Computed values

HfWAl6 (space group No. 123)
functional: r²SCAN
λ_dip (reflectance): 550 nm
reflectivity at the dip: 50 %

La2Ir2Pt2P3 (space group No. 119)
functional: r²SCAN
λ_dip (reflectance): 560 nm
reflectivity at the dip: 38 %

Ca4Pd3Bi8 (space group No. 115)
functional: r2SCAN+rVV10
λ_dip (reflectance): 400 nm
reflectivity at the dip: 33 %

Mg3WRh4 (space group No. 139)
functional: r²SCAN
λ_dip (reflectance): 450 nm
reflectivity at the dip: 50 %

MgPdZn4 (space group F-43m)
functional: r²SCAN
λ_dip (reflectance): 690 nm
reflectivity at the dip: 57 %

TiRuRh2 (space group No. 123)
functional: r²SCAN
λ_dip (reflectance): 660 nm
reflectivity at the dip: 63 %

La2CuAu3Si4 (space group P-4m2)
functional: r²SCAN
λ_dip (reflectance): 690 nm
reflectivity at the dip: 47 %

Mg3Ag2Zn9 (space group No. 71)
functional: r²SCAN
λ_dip (reflectance): 470 nm
reflectivity at the dip: 73 %